At the PBEsol+DMFT level, HfTi$_7$Ta$_4$Fe$_4$ (C2/m) shows an electronic heat capacity coefficient γ of 67.95 mJ/(mol K²).
At the PBEsol+DMFT level, δ-Al3Ni2 (P-3m1) shows an electronic heat capacity coefficient γ of 3.365 mJ/(mol K²).
According to PBEsol+DMFT, Ti$_6$V$_2$FePt$_3$N$_3$ (C2/m) has an electronic heat capacity coefficient γ of 67.33 mJ/(mol K²).
At the PBEsol+DMFT level, FeB-type manganese monoboride (MnB) shows an electronic heat capacity coefficient γ of 19.496 mJ/(mol K²). Measurements on it find a Sommerfeld coefficient of 5.48 mJ/(mol K²).